1. CuFe3Sb4Te4 (Pm, monoclinic): DFT-PBEsol (remark: not the ground state) volume of the unit cell (12 atoms) 328.3 Å³, volume per atom 27.36 Å³
2. CuGa2Si2 (P2/c, monoclinic): DFT (r2SCAN) volume of the unit cell 1409 Å³, number of formula units Z 16, volume per atom 17.61 Å³
3. MgCrP4O12 (C2/c): r²SCAN+U volume of the unit cell 871.9 Å³, number of formula units Z 4
4. LaNi (Cmcm, orthorhombic): DFT (r2SCAN) volume of the unit cell 181.8 Å³, number of formula units Z 4